Simulation summary

When tetragonal LuSb2O4Cl (P4/mmm) is calculated with r2SCAN, the volume of the conventional unit cell is 122.7 Å³ and the number of atoms in the cell is 8. We ran LDA on trigonal lead zinc selenide (PbZnSe2) (P3m1) and found that its volume of the conventional unit cell (4 atoms) is 112.0 Å³. We ran r2SCAN+SOC on orthorhombic lanthanum palladium silicide (La2PdSi) (Amm2) and found that its cell volume is 210.5 Å³ and its number of atoms in the cell is 8. We ran r2SCAN on orthorhombic Sr-Ni-In compound SrNiIn4 (Cmcm) and found that its volume of the unit cell is 564.0 Å³ and its number of atoms in the cell is 24. We ran HSE06 on tetragonal tantalum germanide (TaGe2) (I4/mmm) and found that its cell volume V is 96.12 Å³ and its number of formula units Z is 2. We ran LDA on orthorhombic magnesium tin oxide (MgSnO3) (Cmcm) and found that its unit-cell volume is 211.7 Å³ and its number of atoms in the cell is 20. We ran r2SCAN on Pt2Ge3 (Pnma) and found that its unit cell volume is 352.0 Å³, its number of formula units Z is 4 and its volume per atom is 17.60 Å³. We ran r2SCAN on monoclinic magnesium cadmium zinc oxide (MgCdZnO3) (Pm) and found that its unit-cell volume is 136.6 Å³ and its number of formula units Z is 2. When Ba5In (C2/m) is calculated with r2SCAN, the unit cell volume is 685.3 Å³ and the number of atoms in the cell is 12. When trigonal tantalum niobium vanadium nitride (Ta3NbVN5) (P3m1) is calculated with PBEsol, the unit cell volume is 102.3 Å³ and the number of formula units Z is 1. When hexagonal aluminum gallium nitride (AlGaN2) (P-6m2) is calculated with PBEsol+D3(BJ), the unit cell volume is 57.40 Å³ and the number of atoms in the cell is 4. When orthorhombic TiI2Cl (Cmcm) is calculated with r2SCAN+U+rVV10, the volume of the conventional unit cell is 532.5 Å³ and the number of formula units Z is 4. We ran PET-OMAD-S (machine-learned potential) on MnP-type NiGe and found that its volume of the unit cell is 104.8 Å³ and its number of formula units Z is 4. When cubic aluminum gallium phosphide (AlGa3P4) (P-43m) is calculated with r2SCAN, the cell volume (8 atoms) is 162.7 Å³. When AgSbF4 (P4/mmm) is calculated with HSE06, the cell volume is 89.07 Å³, the number of formula units Z is 1 and the volume per atom is 14.85 Å³. We ran GFN1-xTB (tight binding) on orthorhombic SiC3 (Imm2) and found that its unit cell volume is 133.7 Å³ and its number of atoms in the cell is 16. When Pb2SeTe (P3m1) is calculated with SevenNet-0 (machine-learned potential), the cell volume (4 atoms) is 164.8 Å³ and the volume per atom is 41.21 Å³. We ran LDA on tetragonal CuCdHgAlSe4 (I-4) and found that its unit cell volume is 381.2 Å³ and its number of atoms in the cell is 16. We ran r2SCAN on trigonal lead iridium oxide (PbIr2O6) (P-31m) and found that its cell volume V (9 atoms) is 121.8 Å³. We ran GFN1-xTB (tight binding) on orthorhombic GeSi8C (Imm2) and found that its unit-cell volume (Z = 2) is 391.5 Å³ and its volume per atom is 19.58 Å³. When rhombohedral yttrium aluminum gallium oxide (Y2AlGaO6) (R3) is calculated with PBE, the conventional cell volume (hexagonal axes) is 360.4 Å³, the number of formula units Z is 3 and the volume per atom is 12.01 Å³. We ran HSEsol on InAu2Bi (Pm) (remark: doubtful: it relaxed to a cell whose proportions differ from the given one's by over 8%) and found that its conventional cell volume (4 atoms) is 88.29 Å³ and its volume per atom is 22.07 Å³. When rhombohedral potassium gold fluoride (KAuF6) (R-3) is calculated with r2SCAN, the conventional cell volume (hexagonal axes, Z = 3) is 350.2 Å³ and the volume per atom is 14.59 Å³. We ran MS-PBEl on rhombohedral magnesium cobalt arsenide (Mg2Co3As) (R-3m) and found that its unit-cell volume (hexagonal axes) is 243.4 Å³ and its number of atoms in the cell is 18. We ran r2SCAN+rVV10 on KLu2AuO4 (P-6m2) and found that its conventional cell volume is 121.5 Å³ and its number of atoms in the cell is 8. We ran r2SCAN on hexagonal lanthanum palladium phosphide (LaPd6P4) (P-6m2) and found that its unit cell volume (Z = 1) is 174.9 Å³ and its volume per atom is 15.90 Å³. When orthorhombic Hg2ZnSeTe2 (Imm2) is calculated with PBEsol, the unit cell volume is 362.6 Å³ and the number of atoms in the cell is 12. We ran PBEsol on rhombohedral magnesium cadmium zinc telluride (MgCd3ZnTe5) (R3m) and found that its volume of the unit cell (hexagonal axes) is 983.0 Å³ and its number of atoms in the cell is 30. We ran r2SCAN on Lu2ZrO5 (C2/c) and found that its cell volume V is 441.3 Å³ and its number of formula units Z is 4. When Zn2Hg2SSe3 (R3m) is calculated with HSE06, the cell volume (hexagonal axes, 24 atoms) is 608.4 Å³ and the volume per atom is 25.35 Å³. We ran r2SCAN on monoclinic copper ruthenium chloride (CuRu2Cl6) (Cm) and found that its unit cell volume is 367.6 Å³ and its number of formula units Z is 2. We ran r2SCAN+D4 on chalcostibite CuSbS2 and found that its unit cell volume (16 atoms) is 329.0 Å³.